Computed values

When intermetallic Sr₃CaRh₆Mg₂ (space group R3m) is calculated with PET-OMat-S (machine-learned potential), the unit cell volume (hexagonal axes) is 727.3 Å³, the number of formula units Z is 3 and the volume per atom is 20.20 Å³.
When Sr₂ThCu₂S₅ (strontium thorium copper sulfide) (space group C2/m) is calculated with HISS+SOC, the unit cell volume (20 atoms) is 451.5 Å³.
We ran PET-OMat-S (machine-learned potential) on NiAs-type chromium antimonide and found that its unit cell volume is 82.08 Å³ and its number of formula units Z is 2.
When S₅SeZn₆ (space group P3m1) is calculated with DFT-PBEsol, the unit cell volume is 237.1 Å³ and the number of formula units Z is 1.
We ran rVV10 on K₂PdSe₁₀ (potassium palladium selenide) (space group Pbam) and found that its unit cell volume is 1542 Å³, its number of atoms in the cell is 52 and its volume per atom is 29.66 Å³.
We ran HSEsol on KCaAs (space group P4/nmm) and found that its unit cell volume is 195.7 Å³ and its number of formula units Z is 2.
We ran WC on GeSi₃ (space group P3m1) and found that its unit cell volume is 82.89 Å³ and its number of formula units Z is 1.
When CuHgF₈ (copper mercury fluoride) (space group P-1) is calculated with DFT (r2SCAN), the unit cell volume is 130.9 Å³ and the number of formula units Z is 1.
When AcBrClF (space group R3m) is calculated with r²SCAN+rVV10, the unit cell volume (hexagonal axes, 12 atoms) is 323.3 Å³.
We ran DFT (r2SCAN) on ScZr7Al6 (space group P-6m2) and found that its unit cell volume (Z = 1) is 276.6 Å³.
When Y₂N (yttrium nitride) (space group I4₁/amd) is calculated with hybrid DFT (HSE06), the unit cell volume (12 atoms) is 248.9 Å³.
We ran DFT (r2SCAN) on CeRhP (cerium rhodium phosphide) (space group I4₁md) and found that its unit cell volume is 229.9 Å³ and its number of atoms in the cell is 12.
We ran DFT (r2SCAN) on W5Si3 (space group I4/mcm) and found that its unit cell volume is 457.0 Å³ and its number of formula units Z is 4.
We ran DFT-PBEsol on AlSnO₃ (aluminum tin oxide) (space group P-31m) and found that its unit cell volume (10 atoms) is 138.5 Å³.
When K₂MoO₄ (dipotassium molybdate) (space group Pnma) is calculated with DFT (r2SCAN), the unit cell volume (28 atoms) is 525.6 Å³.
When Ag₂CuO₄Sb (space group P1) is calculated with r²SCAN+rVV10, the unit cell volume (Z = 9) is 976.3 Å³.